According to r2SCAN, Cu$_3$RhTi$_8$ [P4/mmm, No. 123] has an electronic DOS at the Fermi energy of 0.42 per eV per atom.
According to r2SCAN, La2CF [R-3m] has an electronic DOS at the Fermi energy of 0.37 per eV per atom.
According to r2SCAN, IrV [Cmmm, No. 65] has an electronic DOS at the Fermi energy of 0.55 per eV per atom.
According to r²SCAN+U, Sr2NiRuO6 [I4/m] has an electronic DOS at the Fermi energy of 0.48 per eV per atom.
According to r2SCAN, Zn$_4$AgLa$_2$Si$_3$ [P$\bar{4}$m2, No. 115] has an electronic DOS at the Fermi energy of 0.24 per eV per atom.
At the r2SCAN level, La2Pt2Ga [C2/c] shows an electronic DOS at the Fermi energy of 0.59 per eV per atom.
At the r2SCAN level, Mg3SnN [Pm-3m] shows an electronic DOS at the Fermi energy of 0.58 per eV per atom.
According to r2SCAN, MoTa$_2$B$_6$ [P6/mmm, No. 191] has an electronic DOS at the Fermi energy of 0.32 per eV per atom.
According to r2SCAN, Ga$_5$RuHf [P4/mmm, No. 123] has an electronic DOS at the Fermi energy of 0.36 per eV per atom.
At the r2SCAN level, La2Ce3AcN6 [C2/m] shows an electronic DOS at the Fermi energy of 0.59 per eV per atom.
According to r2SCAN, IrRu$_4$Ni [Amm2, No. 38] has an electronic DOS at the Fermi energy of 0.82 per eV per atom.
According to r2SCAN, Cu$_3$BaAs$_2$ [C2/m, No. 12] has an electronic DOS at the Fermi energy of 0.33 per eV per atom.